First-principles data

crystal	symmetry	case	method	result
hexagonal AgCeGe	No. 186	at 600 K	r²SCAN	lattice component of thermal conductivity (κ_l) 1.4 W m⁻¹ K⁻¹; κ_L (isotopically pure) 1.4 W m⁻¹ K⁻¹; κ_ph with boundary scattering for 100 nm grains 1.1 W m⁻¹ K⁻¹; phononic thermal diffusivity 0.79 mm²/s; C_V 1.78 MJ/(m³ K); heat-capacity-weighted anharmonic linewidth-to-frequency ratio in percent 3.9
orthorhombic GaCuTeSe	No. 24	at 300 K	r2SCAN+rVV10	lattice thermal conductivity κ_L in the a direction 7.5 W m⁻¹ K⁻¹; κ_L along b 7.8 W m⁻¹ K⁻¹; κ_L along c 8.0 W m⁻¹ K⁻¹